DFT results

[r2SCAN+U] uvarovite (Ca3Cr2Si3O12): mass-specific heat capacity at room temperature = 0.685 kJ/(kg K)
[r2SCAN meta-GGA] LaYO2(O2) (Cm, No. 8): mass-specific heat capacity at room temperature = 0.425 kJ/(kg K)
[r2SCAN+U] CrVO4-III: mass-specific heat capacity at room temperature = 0.634 kJ/(kg K)
[r2SCAN meta-GGA] SiB3 (Imma): mass-specific heat capacity at room temperature = 0.881 kJ/(kg K)